crystal, symmetry, system, method, remark, result
Ga3Ir2Y2, #12, -, DFT (r2SCAN), -, 4d orbital population per Y atom (occupied states) 2.0; DOS-weighted average of E − E_F over occupied Y 4d states -2.77 eV; 5d orbital population per Ir atom (occupied states) 8.1; DOS-weighted average of E − E_F over occupied Ir 5d states -2.88 eV; 4s orbital population per Ga atom (occupied states) 1.1; DOS-weighted average of E − E_F over occupied Ga 4s states -7.02 eV
KLi2AlSi4O10F2, C2, "(001) surface, another cut", r²SCAN+rVV10, may be polar, specific surface energy 1.19 J/m²